DFT results

1. AlAg (space group P4/nmm): DFT (LDA) unit cell volume (4 atoms) 63.14 Å³